First-principles data

Nb4MnCrB4 (P4/m) by rev-vdW-DF2 => volume of the unit cell 112.6 Å³, number of formula units Z 1
Li2CaGeSe4 (I-42m) by mBEEF (remark: doubtful: it relaxed to a cell whose proportions differ from the given one's by over 8%) => volume of the unit cell (Z = 2) 373.3 Å³, volume per atom 23.33 Å³
CaScHf3N5 (P63mc) by r2SCAN => volume of the unit cell (20 atoms) 243.4 Å³, volume per atom 12.17 Å³
Na2CdHfSe2Te2 (Fmm2) by PBEsol => volume of the unit cell (Z = 4) 1079 Å³
Sr2ZrSnO6 (I4/m) by SevenNet-0+D3(BJ) (machine-learned potential) => volume of the unit cell (Z = 2) 276.2 Å³, volume per atom 13.81 Å³
ZnSO4 (Cmcm) by r2SCAN => volume of the unit cell (Z = 4) 266.2 Å³
Ti2NbRu3 (P4/mmm) by PBEsol => volume of the unit cell (6 atoms) 87.19 Å³
Zn5SeS4 (I-4m2) by r2SCAN => volume of the unit cell 403.4 Å³, number of formula units Z 2, volume per atom 20.17 Å³
Ti2TaRh5 (Pbam) by r2SCAN => volume of the unit cell (16 atoms) 236.6 Å³
CsPbIBr2 (P4/mmm) by PBE => volume of the unit cell 231.1 Å³, number of formula units Z 1
CoRh (Pmma) by PBEsol => volume of the unit cell (Z = 4) 96.48 Å³
WPt2Cu (Cmmm) by r2SCAN => volume of the unit cell (Z = 2) 114.9 Å³, volume per atom 14.37 Å³
SnZnSeTe (P63mc) by vdW-DF => volume of the unit cell 275.9 Å³, number of formula units Z 2
Al5N3P2 (R-3m) by PET-OMat-S (machine-learned potential) => volume of the unit cell (hexagonal axes, Z = 3) 335.0 Å³, volume per atom 11.17 Å³
MgLaNi2P2 (P-3m1) by HSEsol => volume of the unit cell 92.63 Å³, number of atoms in the cell 6, volume per atom 15.44 Å³
Ni3TeO6 (R3) by PBEsol (remark: not the ground state) => volume of the unit cell (hexagonal axes) 306.4 Å³, number of atoms in the cell 30
Cs3BiTe3 (R3m) by r2SCAN => volume of the unit cell (hexagonal axes) 1045 Å³, number of formula units Z 3
3C-SiC by HSE06 => volume of the unit cell 82.24 Å³, number of formula units Z 4
double perovskite NaBa2IO6 by r2SCAN+rVV10 => volume of the unit cell (40 atoms) 572.0 Å³
DyScS3 (Pnma) by r2SCANh => volume of the unit cell 423.2 Å³, number of formula units Z 4
ZnS2 (Pa-3) by HSE06+D3 => volume of the unit cell (Z = 4) 202.9 Å³
LaAgSb2 (P4/nmm) by LDA => volume of the unit cell (8 atoms) 198.3 Å³
IrBiO4 (C2/c) by r2SCAN => volume of the unit cell (24 atoms) 297.3 Å³
MgCd3Se2Te2 (Cmm2) by PET-OMat-S (machine-learned potential) => volume of the unit cell (16 atoms) 518.1 Å³, volume per atom 32.38 Å³